HSE06 gives interstitial Ag in amorphous Nb2O5 (mean over sites) (remark: this method missed its lab check; a learned potential made the glass; often inside a band) a vertical defect level above E_v, charge state +1 to +2 of 0.06 eV and a +1 → +2 charge transition level below the conduction band bottom, atoms fixed in the relaxed structure of charge state +1 of 4.22 eV. HSE06 predicts that a Mo dopant on a La site in amorphous LaO (atomic ratio La:O = 40:60) (mean over sites) (remark: this method missed its lab check; a learned potential made the glass) has a vertical defect level above E_v, charge state +3 to +2 of 3.49 eV, a +3 → +2 charge transition level below the conduction band bottom, atoms fixed in the relaxed structure of charge state +3 of 1.29 eV, a vertical defect level above E_v, charge state +2 to +3 of 1.21 eV, a +2 → +3 charge transition level below the conduction band bottom, atoms fixed in the relaxed structure of charge state +2 of 3.57 eV, a vertical defect level above E_v, charge state +2 to +1 of 4.01 eV and a +2 → +1 charge transition level below the conduction band bottom, atoms fixed in the relaxed structure of charge state +2 of 0.78 eV. HSE06 gives an Y-site vacancy in amorphous YO (atomic ratio Y:O = 40:60) (mean over sites) (remark: this method missed its lab check; a learned potential made the glass; only 1 of 5 sites gave a value) a vertical defect level above E_v, charge state -1 to -2 of 5.58 eV, a -1 → -2 charge transition level below the conduction band bottom, atoms fixed in the relaxed structure of charge state -1 of -0.57 eV, a vertical defect level above E_v, charge state -2 to -1 of 0.08 eV and a -2 → -1 charge transition level below the conduction band bottom, atoms fixed in the relaxed structure of charge state -2 of 5.14 eV. HSE06 predicts that holes trapped by the film itself in amorphous AsSe (atomic ratio As:Se = 40:60) (mean over sites) (remark: this method missed its lab check; a learned potential made the glass; often inside a band) has a vertical defect level above E_v, charge state +1 to +2 of -0.13 eV and a +1 → +2 charge transition level below the conduction band bottom, atoms fixed in the relaxed structure of charge state +1 of 2.04 eV.